Computed values

r²SCAN+rVV10 gives Sr2ZnP2 (space group Cmc21) an electron density of states mass of 0.57 m_e, an effective density of conduction states at 300 K of 1.1e+19 per cm³, a distance to the next conduction band of 0.52 eV, a hole mass of 0.48 m_e, a hole density of states mass of 0.61 m_e and an effective density of valence states at 300 K of 1.2e+19 per cm³.
r²SCAN+U predicts that MnPO4·H2O (space group C2/c) has an electron density of states mass of 17 m_e, an effective density of conduction states at 300 K of 1.8e+21 per cm³, a distance to the next conduction band of its spin of 0.00 eV, a hole mass of 5.2 m_e, a hole density of states mass of 7.2 m_e and an effective density of valence states at 300 K of 4.8e+20 per cm³.
r²SCAN+rVV10 gives CdH2SeBr2 (space group Cmc21) an electron density of states mass of 0.34 m_e, an effective density of conduction states at 300 K of 5e+18 per cm³, a distance to the next conduction band of 0.71 eV, a hole mass of 1.9 m_e, a hole density of states mass of 3.6 m_e and an effective density of valence states at 300 K of 1.7e+20 per cm³.
r²SCAN gives CaPdO3 (space group Pnma) an electron density of states mass of 2.9 m_e, an effective density of conduction states at 300 K of 1.3e+20 per cm³, a distance to the next conduction band of 0.00 eV, a hole mass of 2.5 m_e, a hole density of states mass of 6.0 m_e and an effective density of valence states at 300 K of 3.7e+20 per cm³.
r²SCAN predicts that Ba2PN3 (space group Cmce) has an electron density of states mass of 1.8 m_e, an effective density of conduction states at 300 K of 6.3e+19 per cm³, a distance to the next conduction band of 0.52 eV, a hole mass of 1.7 m_e, a hole density of states mass of 4.6 m_e and an effective density of valence states at 300 K of 2.5e+20 per cm³.
r²SCAN predicts that YBO3 (space group R-3c) has an electron density of states mass of 2.4 m_e, an effective density of conduction states at 300 K of 9.6e+19 per cm³, a distance to the next conduction band of 0.42 eV, a hole mass of 2.1 m_e, a hole density of states mass of 5.3 m_e and an effective density of valence states at 300 K of 3.1e+20 per cm³.
r²SCAN predicts that Ca2LaTaO6 (space group R-3) has an electron density of states mass of 0.82 m_e, an effective density of conduction states at 300 K of 1.9e+19 per cm³, a distance to the next conduction band of 0.59 eV, a hole mass of 3.7 m_e, a hole density of states mass of 11 m_e and an effective density of valence states at 300 K of 8.6e+20 per cm³.
r²SCAN+rVV10 gives Rb3MnSc3S8 (space group R-3m) an electron density of states mass of 1.4 m_e, an effective density of conduction states at 300 K of 4.1e+19 per cm³, a distance to the next conduction band of its spin of 0.27 eV, a hole mass of 0.79 m_e, a hole density of states mass of 2.0 m_e and an effective density of valence states at 300 K of 6.9e+19 per cm³.